First-principles data

F-43m LiZnP(110) on F-43m InP(110) / r2SCAN+rVV10 with HSE06 band edges / valence offset (film less substrate) 0.504 eV / conduction offset (film less substrate) 0.974 eV
F-43m InP(110) on P42/mnm MgH2(110) / r2SCAN+rVV10 with HSE06 band edges / valence offset (film less substrate) 2.16 eV / conduction offset (film less substrate) -1.34 eV
orthorhombic CaTiO3(100)/cubic InAs(110) heterojunction / r2SCAN+rVV10 with HSE06 band edges / valence offset (film less substrate) -3.20 eV / conduction offset (film less substrate) 0.438 eV
P21/c La2SiO5(10-1) on P43212 ZnP2(001) / r2SCAN+rVV10 with HSE06 band edges / valence offset (film less substrate) -2.53 eV / conduction offset (film less substrate) 1.59 eV
cubic GaP(100)/cubic ZnS(100) heterojunction, fit 2 / HSE06 / valence offset (film less substrate) 0.71 eV; vs experiment: the interface of ZnS with GaP: valence band offset 0.83 eV (GaP's edge is the higher)
F-43m AlP(110) on Pnma LaRhO3(100) / r2SCAN+rVV10 with HSE06 band edges / valence offset (film less substrate) 0.48 eV / conduction offset (film less substrate) 0.60 eV
orthorhombic Gd3NbO7(100)/cubic AlSb(110) heterojunction / r2SCAN+rVV10 with HSE06 band edges (remark: 4f levels left out) / valence offset (film less substrate) -3.46 eV / conduction offset (film less substrate) -0.75 eV
orthorhombic Sn2S3(101)/cubic Si(110) heterojunction / r2SCAN+rVV10 with HSE06 band edges / valence offset (film less substrate) -0.484 eV / conduction offset (film less substrate) -0.376 eV
cubic GeTe(100)/hexagonal MoTe2(0001) heterojunction / r2SCAN+rVV10 with HSE06 band edges / valence offset (film less substrate) 0.774 eV / conduction offset (film less substrate) -0.153 eV
cubic AlP(110)/tetragonal MgSiAs2(100) heterojunction / r2SCAN+rVV10 with HSE06 band edges / valence offset (film less substrate) -0.266 eV / conduction offset (film less substrate) 0.242 eV
cubic InP(110)/orthorhombic InBr(010) heterojunction / r2SCAN+rVV10 with HSE06 band edges / valence offset (film less substrate) -0.433 eV / conduction offset (film less substrate) -0.357 eV
trigonal B2O3(01-11)/cubic InP(110) heterojunction / r2SCAN+rVV10 with HSE06 band edges / valence offset (film less substrate) -3.75 eV / conduction offset (film less substrate) 3.38 eV
trigonal ZrSe2(0001)/tetragonal CoF2(100) heterojunction / r2SCAN+rVV10 with HSE06 band edges / valence offset (film less substrate) 2.00 eV / conduction offset (film less substrate) -2.12 eV
Cc Ga2Se3(010) on Ia-3 Ho2O3(110) / r2SCAN+rVV10 with HSE06 band edges (remark: 4f levels left out) / valence offset (film less substrate) 2.65 eV / conduction offset (film less substrate) -0.83 eV
I-42d CuGaTe2(110) on I-42d CuInTe2(110) / r2SCAN+rVV10 with HSE06 band edges / valence offset (film less substrate) 0.05 eV
P-4m2 InGaSb2(001) [zincblende (100)] on P-43n Ag3PO4(100) / r2SCAN+rVV10 with HSE06 band edges / valence offset (film less substrate) 1.73 eV / conduction offset (film less substrate) 0.08 eV